Calculated properties

At the DFT-r2SCAN level, Ac2GaAlO6 (space group P21/m) shows a unit cell volume of 278.2 Å³, a number of atoms in the cell of 20 and a volume per atom of 13.91 Å³.
At the DFT-r2SCAN level, NaPt8Si6 (space group P4/mmm) shows a unit cell volume (15 atoms) of 253.4 Å³ and a volume per atom of 16.89 Å³.
At the PBE+rVV10L level, tetragonal AsPb$_{4}$ (space group I4/mmm, No. 139) shows a cell volume V of 289.6 Å³ and a number of formula units Z of 2.
According to GAM, cubic CuInZr (space group F$\bar{4}$3m, No. 216) has a unit cell volume of 252.6 Å³ and a number of formula units Z of 4.
At the r2SCAN+D3(BJ) level, trigonal HgS (space group P3$_{1}$21, No. 152) shows a unit cell volume (Z = 3) of 126.3 Å³ and a volume per atom of 21.05 Å³.
At the r2SCAN+rVV10 level, telluronevskite (Bi$_{3}$Se$_{2}$Te) shows a volume of the unit cell (Z = 2) of 379.7 Å³ and a volume per atom of 31.64 Å³.
At the r2SCAN+rVV10 level, monoclinic C$_{3}$GaN$_{5}$ (space group Pm, No. 6) shows a volume of the unit cell (Z = 8) of 995.0 Å³.
According to PET-OMAD-S (machine-learned potential), monoclinic Cd$_{3}$Se$_{5}$Sn$_{3}$Te (space group C2/m, No. 12) has a cell volume V (24 atoms) of 598.0 Å³ and a volume per atom of 24.92 Å³.
At the DFT-r2SCAN level, hexagonal Co$_{12}$Cu$_{3}$Pd (space group P$\bar{6}$m2, No. 187) shows a unit cell volume (16 atoms) of 179.0 Å³ and a volume per atom of 11.18 Å³.
At the SCAN+rVV10 level, cubic Ba$_{2}$O$_{6}$TlV (space group Fm$\bar{3}$m, No. 225) shows a unit cell volume (Z = 4) of 554.8 Å³ and a volume per atom of 13.87 Å³.
At the DFT (LDA) level, trigonal B$_{2}$MgSi$_{2}$ (space group P$\bar{3}$m1, No. 164) shows a unit-cell volume (Z = 1) of 58.50 Å³.
At the SevenNet-l3i5 (machine-learned potential) level, orthorhombic InSeTeY (space group Ima2, No. 46) shows a unit-cell volume of 484.0 Å³, a number of atoms in the cell of 16 and a volume per atom of 30.25 Å³.
At the DFT-r2SCAN level, orthorhombic Hf$_{3}$N$_{4}$ (space group Imma, No. 74) shows a unit cell volume (56 atoms) of 740.9 Å³.
At the DFT-HSE06 level, trigonal B$_{2}$BaF$_{2}$O$_{3}$ (space group P321, No. 150) shows a volume of the unit cell (Z = 1) of 87.36 Å³.
According to SCAN+rVV10, rhombohedral AsIn$_{4}$P$_{3}$ (space group R$\bar{3}$m, No. 166) has a volume of the conventional unit cell (hexagonal axes, 24 atoms) of 503.7 Å³.
According to DFT-PBE, orthorhombic CdHg$_{2}$MgTe$_{4}$ (space group Pmm2, No. 25) has a cell volume of 288.6 Å³ and a number of formula units Z of 1.
At the DFT-PBE level, tetragonal CuO (space group P4$_{2}$/mmc, No. 131) shows a cell volume V (4 atoms) of 44.79 Å³ and a volume per atom of 11.20 Å³.
According to DFT-PBE, cubic FeH$_{6}$Mg$_{2}$ (space group Fm$\bar{3}$m, No. 225) has a volume of the unit cell (36 atoms) of 262.4 Å³.
At the DFT-r2SCAN level, tetragonal MnN$_{2}$Sb$_{4}$Th$_{3}$ (space group P4/nmm, No. 129) shows a volume of the unit cell of 490.4 Å³ and a number of atoms in the cell of 20.
According to DFT-r2SCAN, tetragonal Al$_{2}$LaTh (space group I$\bar{4}$m2, No. 119) has a cell volume (Z = 4) of 450.6 Å³.
At the r2SCAN+rVV10 level, monoclinic HfMnNa$_{2}$Te$_{4}$ (space group P2/m, No. 10) shows a volume of the unit cell of 223.4 Å³ and a number of atoms in the cell of 8.
According to DFT-PBEsol, tetragonal BaP$_{2}$Pd$_{2}$ (space group P4/mmm, No. 123) has a unit cell volume (Z = 1) of 99.48 Å³ and a volume per atom of 19.90 Å³.
According to SevenNet-0 (machine-learned potential), orthorhombic MoSi$_{8}$Ti$_{3}$ (space group Amm2, No. 38) has a unit cell volume (24 atoms) of 340.3 Å³.
According to DFT-r2SCAN, monoclinic Ge$_{3}$Sn (space group P2$_{1}$/m, No. 11) has a cell volume V of 206.2 Å³, a number of formula units Z of 2 and a volume per atom of 25.78 Å³.